{"compound": "UCu2Si2", "space_group": "P4/nmm", "method": "r²SCAN", "volume of the unit cell [Å³]": 158.4, "number of atoms in the cell": 10, "volume per atom [Å³]": 15.84}